Computed values

Task: estimate the r2SCAN result for TiWZn (P4/nmm).
Answer: bulk modulus B 151 GPa